Computed values

Q: What does r²SCAN give for Sc6InGa (P4/mmm)?
A: The magnetisation is 0.25 T and the spin polarisation at Fermi level is 72 %.

Task: estimate the r²SCAN result for Sc2HfNb3N6 (C2/m).
Answer: mean Bader basin volume (Sc) 8.4 Å³, mean Bader basin volume (Hf) 10.3 Å³, mean Bader basin volume (Nb) 11.5 Å³ and mean Bader basin volume (N) 11.7 Å³